Calculated properties

Compound  Space group  Theory  Result
LiMgPdF6  P42nm  DFT (r2SCAN)  Mg quadrupolar coupling constant CQ (absolute value) 6.07 MHz; highest Mg NQR frequency 1.69 MHz
GaTi3O  Cmcm, #63  DFT (r2SCAN)  O quadrupolar coupling constant CQ (absolute value) 0.821 MHz; highest O NQR frequency 0.221 MHz
AuCa2Ge  P4/mmm, #123  DFT (r2SCAN)  Ge quadrupolar coupling constant CQ (absolute value) 50.8 MHz; highest Ge NQR frequency 8.47 MHz
Ga4Au3MgLa2  P-4m2, #115  DFT (r2SCAN)  Mg quadrupolar coupling constant CQ (absolute value) 4.67 MHz; highest Mg NQR frequency 1.40 MHz
LaCuAg2  C2/c  DFT (r2SCAN)  Cu quadrupolar coupling constant CQ (absolute value) 38.7 MHz; highest Cu NQR frequency 19.4 MHz; Vzz(Ag) -7.88 ×10²¹ V/m²; η of the EFG at Ag 0.36
Rb2PuTa3O12  R-3m  r2SCAN+U  Ta quadrupolar coupling constant CQ (absolute value) 2554 MHz; highest Ta NQR frequency 547 MHz
V2RbCsCl8  R-3, #148  r2SCAN+U+rVV10  Rb quadrupolar coupling constant CQ (absolute value) 2.50 MHz; highest Rb NQR frequency 1.25 MHz; Vzz(V) 0.177 ×10²¹ V/m²; η of the EFG at V 0.00; V quadrupolar coupling constant CQ (absolute value) 0.223 MHz; highest V NQR frequency 0.048 MHz
V4SiC2As  P-6m2, #187  DFT (r2SCAN)  As quadrupolar coupling constant CQ (absolute value) 82.0 MHz; highest As NQR frequency 41.0 MHz
NbRu2Zn  P4/mmm  DFT (r2SCAN)  Ru quadrupolar coupling constant CQ (absolute value) 85.1 MHz; highest Ru NQR frequency 25.5 MHz; Vzz(Zn) 0.04 ×10²¹ V/m²; η of the EFG at Zn 0.00; Zn quadrupolar coupling constant CQ (absolute value) 0.125 MHz; highest Zn NQR frequency 0.037 MHz
YAgS2O8  R-3, #148  DFT (r2SCAN)  S quadrupolar coupling constant CQ (absolute value) 5.46 MHz; highest S NQR frequency 2.73 MHz
IrNiLa2B2N2  P-4m2, #115  DFT (r2SCAN)  Ni quadrupolar coupling constant CQ (absolute value) 12.5 MHz; highest Ni NQR frequency 6.26 MHz; η of the EFG at B 0.42
Au4LaGe  Cmcm, #63  DFT (r2SCAN)  Ge quadrupolar coupling constant CQ (absolute value) 17.0 MHz; highest Ge NQR frequency 2.81 MHz